First-principles data

At the r2SCAN+rVV10 with HSE06 band edges level, S vacancy in BiInS3 (space group P21/m) (site 2e at 0.75 0.25 0.48) (remark: further charges may be stable) shows a trap level E<sub>t</sub> − E<sub>v</sub> (2+/0) of 0.99 eV and a trap depth E<sub>c</sub> − E<sub>t</sub> (2+/0) of 0.98 eV.
According to DD-RSH-CAM, a vacancy on the As sublattice in Mg<sub>2</sub>Si<sub>2</sub>As<sub>3</sub>P (space group C2) (site at 0 0.7 0, multiplicity 2, Wyckoff letter a) has a trap level E<sub>t</sub> − E<sub>v</sub> (3+/2+) of 0.33 eV, a trap depth E<sub>c</sub> − E<sub>t</sub> (3+/2+) of 1.64 eV, a trap level E<sub>t</sub> − E<sub>v</sub> (2+/+) of 0.43 eV, a trap depth E<sub>c</sub> − E<sub>t</sub> (2+/+) of 1.53 eV, a trap level E<sub>t</sub> − E<sub>v</sub> (+/0) of 0.84 eV and a trap depth E<sub>c</sub> − E<sub>t</sub> (+/0) of 1.12 eV.
According to r2SCAN with HSE06 band edges, Be-site Cu in LiBeP (space group P4/nmm) has a trap level E<sub>t</sub> − E<sub>v</sub> (0/−) of 0.22 eV and a trap depth E<sub>c</sub> − E<sub>t</sub> (0/−) of 1.55 eV.
At the HSE06 level, an In-on-Cu antisite defect in chalcopyrite CuInS<sub>2</sub> (remark: further charges may be stable) shows a trap level E<sub>t</sub> − E<sub>v</sub> (2+/+) of 1.14 eV, a trap depth E<sub>c</sub> − E<sub>t</sub> (2+/+) of 0.05 eV, a trap level E<sub>t</sub> − E<sub>v</sub> (+/0) of 1.18 eV and a trap depth E<sub>c</sub> − E<sub>t</sub> (+/0) of 0.01 eV.
At the r2SCAN with HSE06 band edges level, Al on Be's site in Be2C (space group Fm-3m) shows a trap level E<sub>t</sub> − E<sub>v</sub> (+/0) of 1.89 eV and a trap depth E<sub>c</sub> − E<sub>t</sub> (+/0) of 0.02 eV.
According to HSE06, the complex formed by a C interstitial and Si-site Mg in 4H-SiC (space group P6<sub>3</sub>mc) (remark: Mg_Si–C_i(+2) can rearrange into a lower defect; Mg_Si–C_i can rearrange into a lower defect) has a trap level E<sub>t</sub> − E<sub>v</sub> (2+/+) of 0.80 eV and a trap depth E<sub>c</sub> − E<sub>t</sub> (2+/+) of 2.34 eV.
According to r2SCAN+rVV10 with HSE06 band edges, Nb-site W in Cu<sub>6</sub>NbVTe<sub>8</sub> (space group P-42m) (remark: further charges may be stable) has a trap level E<sub>t</sub> − E<sub>v</sub> (+/0) of 1.16 eV and a trap depth E<sub>c</sub> − E<sub>t</sub> (+/0) of 0.19 eV.
At the HSE06 level, O-site F in Mg<sub>3</sub>ZnO<sub>4</sub> (space group Cm) (site at 0.3 0 0.3, multiplicity 2, Wyckoff letter a) (remark: further charges may be stable) shows a trap level E<sub>t</sub> − E<sub>v</sub> (+/0) of 4.21 eV and a trap depth E<sub>c</sub> − E<sub>t</sub> (+/0) of 0.11 eV.
At the r2SCAN+rVV10 with HSE06 band edges level, Cs vacancy in CsTmZnTe3 (space group Cmcm) (remark: 4f levels left out) shows a trap level E<sub>t</sub> − E<sub>v</sub> (0/−) of 0.05 eV and a trap depth E<sub>c</sub> − E<sub>t</sub> (0/−) of 2.04 eV.
According to HSE06, a vacancy on the O sublattice in Sr<sub>2</sub>V<sub>2</sub>O<sub>7</sub> (space group C2/m) (Wyckoff 2c, x = 0, y = 0, z = 0.5) (remark: further charges may be stable) has a trap level E<sub>t</sub> − E<sub>v</sub> (2+/+) of 3.65 eV, a trap depth E<sub>c</sub> − E<sub>t</sub> (2+/+) of 1.25 eV, a trap level E<sub>t</sub> − E<sub>v</sub> (+/0) of 4.26 eV and a trap depth E<sub>c</sub> − E<sub>t</sub> (+/0) of 0.63 eV.
At the HSE06 level, the complex formed by a vacancy on the Si sublattice and Si-site P in zinc-blende SiGe (space group F-43m) (ordered mixed crystal) (remark: P_Si–v_Si(+1) can rearrange into a lower defect; P_Si–v_Si can rearrange into a lower defect) shows a trap level E<sub>t</sub> − E<sub>v</sub> (+/0) of 0.06 eV and a trap depth E<sub>c</sub> − E<sub>t</sub> (+/0) of 1.03 eV.
At the r2SCAN with HSE06 band edges level, an O interstitial in Au<sub>3</sub>ScO<sub>6</sub> (space group P-1) (remark: further charges may be stable) shows a trap level E<sub>t</sub> − E<sub>v</sub> (0/−) of 2.08 eV and a trap depth E<sub>c</sub> − E<sub>t</sub> (0/−) of 0.46 eV.